DFT results

Formula	Space group	System	Theory	Result
iron orthogermanate	I41/a	temp. 300 K	r2SCAN+U	force from third-order IFCs as % of that from second-order IFCs at classical thermal displacements 18
SbTeSe	C2/m	temp. 300 K	r2SCAN+rVV10	force from third-order IFCs as % of that from second-order IFCs at classical thermal displacements 20; 100 × τ_4ph⁻¹/τ_total⁻¹ for heat-carrying modes 12; percent of lattice heat conduction due to interband phonon tunneling 10